Simulation summary

| Formula | Space group | Method | Remark | Result |
|---|---|---|---|---|
| SrO4 | P2/m | SevenNet-0 (machine-learned potential) | doubtful: it relaxed to a cell whose proportions differ from the given one's by over 8% | conventional cell volume (5 atoms) 83.40 Å³ |
| Sc₄Zr₃N₈ | No. 166 | r2SCAN meta-GGA | - | volume of the unit cell (hexagonal axes, 45 atoms) 553.5 Å³ |